First-principles data

[DFT-r2SCAN] Ni3Sn-type Al3La: mean Bader charge on lanthanum atoms = 1.24 e, mean Bader charge on aluminum atoms = -0.41 e
[EAM (force field)] Zr3Mg [P-6m2]: volume per atom = 22.6 Å3/atom
[DFT-r2SCAN] In3PtMg3Ge2 [P-62m]: D(EF) = 0.15 per eV per atom
[DFT-r2SCAN] rhombohedral DyOF: dysprosium phonon band centre = 145 1/cm, oxygen phonon band centre = 442 1/cm, fluorine phonon band centre = 289 1/cm
[DFT-r2SCAN] PaCuTlS3 [Cmcm]: average Bader volume per Tl atom = 30.4 Å³, average Bader volume per Cu atom = 13.3 Å³, average Bader volume per Pa atom = 19.9 Å³, average Bader volume per S atom = 27.9 Å³
[DFT-r2SCAN] BaAu2GeS4 [C2221]: specific isochoric heat capacity cv at T = 298 K = 0.250 J/(g K)
[DFT-r2SCAN] GaSrS3 [P-1], T = 300 K: κL along a in a single 100 nm grain = 1.1 W/(m K), lattice thermal conductivity κL of an individual 100 nm crystallite along the b axis = 1.6 W/(m K), lattice contribution to the thermal conductivity along c within one grain of size 100 nm = 1.6 W/(m K)
[DFT-r2SCAN] AlTa [Cmcm]: mean Bader charge on tantalum atoms = 0.04 e, mean Bader charge on aluminum atoms = -0.04 e